First-principles data

r2SCAN with HSE06 band edges gives lithium replacing cadmium in Cu2CdGeSeS3 [Cm, monoclinic] (under the most favorable growth conditions for the defect) a formation energy with Fermi level at valence band top (charge 0) of 0.86 eV and a formation energy with Fermi level at valence band top (charge -1) of 0.92 eV.
DFT (r2SCAN) predicts that AgZn2GaSe4 [I-42m, tetragonal] has a calculated least direct gap of 1.27 eV.
r2SCAN+U predicts that TiV3O9 [Cc] has a net magnetic moment of 0.08 μB per atom.
DFT (r2SCAN) predicts that Pd8SnSb2 [Cm, monoclinic] has a states at the Fermi level of 0.37 per eV per atom.